| Formula | Symmetry | Theory | Result |
|---|---|---|---|
| Ga2Mg3O4 | C2/m | DFT (r2SCAN) | conventional cell volume 810.7 Å³; number of formula units Z 8 |
| Sb4Se3Te3 | Cm | DFT (LDA) | volume of the unit cell 567.8 Å³; number of formula units Z 2 |
| AuCu7 | Fm-3m | DFT-PBEsol | unit cell volume (Z = 4) 389.6 Å³; volume per atom 12.17 Å³ |
| AlGaS8W2 | Cm | AM05 | unit cell volume (24 atoms) 434.8 Å³ |
| In2Al3P4Sb | Imm2 | optB88-vdW | volume of the conventional unit cell 502.8 Å³; number of formula units Z 2 |
| α-CaF2 | - | r²SCAN+rVV10 | unit cell volume (12 atoms) 159.0 Å³ |
| GaLiS2 | Pmn21 | DFT (r2SCAN) | unit cell volume 161.4 Å³; number of formula units Z 2; volume per atom 20.18 Å³ |
| YAl3S6 | P-31m | r²SCAN+rVV10 | conventional cell volume 446.4 Å³; number of atoms in the cell 20 |
| Ga2AlAsSb2 | P3m1 | DFT-PBEsol | volume of the conventional unit cell 159.6 Å³; number of atoms in the cell 6 |
| VCrNi10 | C2/m | DFT-PBEsol | unit cell volume (24 atoms) 253.0 Å³ |
| NNbO2Sr | Ima2 | DFT (r2SCAN) | cell volume 263.5 Å³; number of formula units Z 4; volume per atom 13.18 Å³ |
| HISr | P-6m2 | r²SCAN+rVV10 | cell volume 75.54 Å³; number of formula units Z 1 |
| Ba2IBrF2 | P4mm | r²SCAN+rVV10 | cell volume 161.9 Å³; number of atoms in the cell 6 |
| Ta2ZrCN2 | Cm | SevenNet-l3i5 (machine-learned potential) | cell volume (Z = 4) 301.5 Å³ |
| AlB2 | P6/mmm | DFT-PBEsol | volume of the unit cell 25.44 Å³; number of formula units Z 1; volume per atom 8.479 Å³ |
| tetragonal Na3S4Sb | P-421c | r²SCAN+D3 | cell volume 359.0 Å³; number of formula units Z 2; volume per atom 22.44 Å³ |
| CuPdTi6 | Pm-3 | hybrid DFT (HSE06) | unit cell volume (Z = 1) 125.6 Å³ |
| BiNbTe4 | Imma | DFT (r2SCAN) | unit-cell volume 831.2 Å³; number of formula units Z 4 |
| O6SrV2 | C2/m | PET-OMAD-S+D3(BJ) (machine-learned potential) | cell volume 224.8 Å³; number of atoms in the cell 18 |
| ZrTiSe4 | P2/m | r²SCAN+D3(BJ) | unit cell volume 142.1 Å³; number of formula units Z 1 |
| BaO4Sn3 | Cm | rev-vdW-DF2 | volume of the unit cell (16 atoms) 295.7 Å³ |
| Ge2HfO8Si | P3 | SevenNet-l3i5 (machine-learned potential) | unit-cell volume (12 atoms) 239.6 Å³ |
| AgHgSI | Pmma | r²SCAN+rVV10 | unit cell volume (16 atoms) 459.0 Å³; volume per atom 28.69 Å³ |
| CGa2Ta4 | Pbam | DFT (r2SCAN) | unit-cell volume 220.1 Å³; number of formula units Z 2 |